Computed values

We ran rev-vdW-DF2 on monoclinic S5 Se3 Sn2 V2 [Pm] and found that its D(E) averaged from about 0.4 eV below to about 0.4 eV above E$_F$ is 0.542 states/eV per atom, its near-E$_F$ spin polarization is 38.90 % and its maximum atom-resolved spin moment is 0.833 μ_B.
We ran TM on Fe5CoAl3Si3 [Imm2] and found that its D(E) averaged from about 0.4 eV below to about 0.4 eV above E$_F$ is 0.629 states/eV per atom.
When orthorhombic Co6 Si5 Ti1 [Cmmm] is calculated with DFT (PBEsol), the D(E) averaged from about 0.4 eV below to about 0.4 eV above E$_F$ is 0.763 states/eV per atom, the near-E$_F$ spin polarization is -4.28 % and the maximum atom-resolved spin moment is 0.232 μ_B.
When orthorhombic Bi1 In1 Ni6 Sn4 [Amm2] is calculated with DFT (PBEsol), the D(E) averaged from about 0.4 eV below to about 0.4 eV above E$_F$ is 0.513 states/eV per atom.